[Meep, on r²SCAN] TiGaSi (Cmcm): extinction ratio of the wire-grid polariser at a wavelength of 365 nm = 40.0 dB, WGP transmission T (λ = 365 nm) = 63 %
[r²SCAN] Cu15Al4Si (P4/mmm): NN Cu–Cu separation = 2.53 angstrom, closest Cu–Si contact distance = 2.53 angstrom, closest Cu–Al contact distance = 2.57 angstrom
[r²SCAN] cubic InTi₇ (Fm-3m): theoretical density = 5.273 g cm⁻³, mean nearest-neighbour distance = 2.926 angstrom, cell parameter a = 8.275 angstrom, mean distance between the titanium site and the 12 closest atoms = 2.926 angstrom
[r²SCAN+rVV10 with HSE06 band edges] orthorhombic Al₄GaSb₅ (Imm2), antisite Sb on the Ga sublattice: number of unpaired spins in charge state +2 = 0.00, number of unpaired spins in charge state +1 = 1, number of unpaired spins in charge state 0 = 0.00, number of unpaired spins in charge state -2 = 0.00